{"compound": "rhombohedral SnPd₆Ba₂As", "space_group": "R-3m, no. 166", "method": "r2SCAN meta-GGA", "ε2^inter(3 eV)": 8.5, "ε2^inter(5 eV)": 4.7}
{"compound": "tetragonal Au₈Cr", "space_group": "I4/mmm, no. 139", "method": "r2SCAN meta-GGA", "ε2^inter(0.5 eV)": 110, "ε2^inter(0.75 eV)": 72, "ε2^inter(1 eV)": 29, "ε2^inter(1.25 eV)": 20, "ε2^inter(1.5 eV)": 15, "ε2^inter(2 eV)": 8.5}
{"compound": "rhombohedral Sn₂In₃AgSe₈", "space_group": "R3m, no. 160", "method": "r²SCAN+rVV10", "ε2^inter(3 eV)": 5.6, "ε2^inter(5 eV)": 10}
{"compound": "CaAuInAl", "space_group": "Cmc21", "method": "r2SCAN meta-GGA", "ε2^inter(3 eV)": 15, "ε2^inter(5 eV)": 4.5}
{"compound": "AgPaS3", "space_group": "Pmc21", "method": "r2SCAN meta-GGA", "ε2^inter(3 eV)": 6.7, "ε2^inter(5 eV)": 7.3}
{"compound": "hexagonal Bi₂NbZr₆", "space_group": "P-62m, no. 189", "method": "r2SCAN meta-GGA", "ε2^inter(0.5 eV)": 76, "ε2^inter(0.75 eV)": 59, "ε2^inter(1 eV)": 41, "ε2^inter(1.25 eV)": 33, "ε2^inter(1.5 eV)": 26, "ε2^inter(2 eV)": 23}
{"compound": "orthorhombic Ga₉Ni₂Y₃", "space_group": "Immm, no. 71", "method": "r2SCAN meta-GGA", "ε2^inter(3 eV)": 18, "ε2^inter(5 eV)": 10}
{"compound": "orthorhombic RhNbGe", "space_group": "Pnma, no. 62", "method": "r2SCAN meta-GGA", "ε2^inter(0.5 eV)": 57, "ε2^inter(0.75 eV)": 47, "ε2^inter(1 eV)": 38, "ε2^inter(1.25 eV)": 40, "ε2^inter(1.5 eV)": 37, "ε2^inter(2 eV)": 29}
{"compound": "cubic AuCu₂Pd", "space_group": "Fm-3m, no. 225", "method": "r2SCAN meta-GGA", "ε2^inter(3 eV)": 8.5, "ε2^inter(5 eV)": 4.9}
{"compound": "orthorhombic Be₂Ir", "space_group": "Cmcm, no. 63", "method": "r2SCAN meta-GGA", "ε2^inter(3 eV)": 13, "ε2^inter(5 eV)": 8.9}
{"compound": "monoclinic AuLa₄SeS₂", "space_group": "P2/m, no. 10", "method": "r²SCAN+rVV10", "ε2^inter(0.5 eV)": 44, "ε2^inter(0.75 eV)": 32, "ε2^inter(1 eV)": 29, "ε2^inter(1.25 eV)": 20, "ε2^inter(1.5 eV)": 13, "ε2^inter(2 eV)": 4.3}
{"compound": "CaLaPt4Sn2", "space_group": "P-6m2", "method": "r2SCAN meta-GGA", "ε2^inter(3 eV)": 9.2, "ε2^inter(5 eV)": 7.1}
{"compound": "Pd8Ga2S", "space_group": "C2/m", "method": "r2SCAN meta-GGA", "ε2^inter(3 eV)": 13, "ε2^inter(5 eV)": 5.9}
{"compound": "orthorhombic Al₂NiGd", "space_group": "Cmcm, no. 63", "method": "r2SCAN meta-GGA", "ε2^inter(0.5 eV)": 37, "ε2^inter(0.75 eV)": 25, "ε2^inter(1 eV)": 29, "ε2^inter(1.25 eV)": 28, "ε2^inter(1.5 eV)": 25, "ε2^inter(2 eV)": 19}
{"compound": "tetragonal ordered Mg₀.₂₅Zn₀.₇₅Cu", "space_group": "P4/mmm, no. 123", "method": "r2SCAN meta-GGA", "ε2^inter(3 eV)": 13, "ε2^inter(5 eV)": 4.8}
{"compound": "orthorhombic Sn₈PdCa₄", "space_group": "Pmm2, no. 25", "method": "r2SCAN meta-GGA", "ε2^inter(3 eV)": 9.2, "ε2^inter(5 eV)": 5.3}
{"compound": "SrPdPt2Ga4", "space_group": "R-3m", "method": "r2SCAN meta-GGA", "ε2^inter(0.5 eV)": 46, "ε2^inter(0.75 eV)": 54, "ε2^inter(1 eV)": 38, "ε2^inter(1.25 eV)": 24, "ε2^inter(1.5 eV)": 18, "ε2^inter(2 eV)": 12}
{"compound": "orthorhombic Au₈Cu₂Ge", "space_group": "Immm, no. 71", "method": "r2SCAN meta-GGA", "ε2^inter(3 eV)": 9.8, "ε2^inter(5 eV)": 5.6}
{"compound": "monoclinic SnIrBa", "space_group": "P2₁/c, no. 14", "method": "r2SCAN meta-GGA", "ε2^inter(3 eV)": 9.8, "ε2^inter(5 eV)": 6.1}
{"compound": "orthorhombic AlPdLa", "space_group": "Pnma, no. 62", "method": "r2SCAN meta-GGA", "ε2^inter(0.5 eV)": 49, "ε2^inter(0.75 eV)": 46, "ε2^inter(1 eV)": 41, "ε2^inter(1.25 eV)": 38, "ε2^inter(1.5 eV)": 33, "ε2^inter(2 eV)": 19}
{"compound": "hexagonal In₂Pd₆Sb", "space_group": "P-62m, no. 189", "method": "r2SCAN meta-GGA", "ε2^inter(0.5 eV)": 53, "ε2^inter(0.75 eV)": 36, "ε2^inter(1 eV)": 39, "ε2^inter(1.25 eV)": 23, "ε2^inter(1.5 eV)": 19, "ε2^inter(2 eV)": 19}
{"compound": "monoclinic Bi₂Pd₈Sb", "space_group": "C2/m, no. 12", "method": "r2SCAN meta-GGA", "ε2^inter(0.5 eV)": 67, "ε2^inter(0.75 eV)": 52, "ε2^inter(1 eV)": 43, "ε2^inter(1.25 eV)": 33, "ε2^inter(1.5 eV)": 26, "ε2^inter(2 eV)": 18}
{"compound": "tetragonal ThSiTe", "space_group": "I4/mmm, no. 139", "method": "r²SCAN+rVV10", "ε2^inter(3 eV)": 18, "ε2^inter(5 eV)": 8.7}
{"compound": "Y2FeRu3", "space_group": "R-3m", "method": "r2SCAN meta-GGA", "ε2^inter(3 eV)": 15, "ε2^inter(5 eV)": 7.3}